1. Ga2Rh3Zr (P-3m1): r2SCAN spectral position of the reflectivity minimum 490 nm, reflectivity at the dip wavelength 41 %
2. Na3SrO8 (Fmmm): r2SCAN spectral position of the reflectivity minimum 600 nm, reflectivity at the dip wavelength 0.0 %
3. Sr2IrCuIn4 (Amm2): r2SCAN spectral position of the reflectivity minimum 560 nm, reflectivity at the dip wavelength 48 %
4. Al2CaSrSi2 (P-3m1): r2SCAN spectral position of the reflectivity minimum 740 nm, reflectivity at the dip wavelength 21 %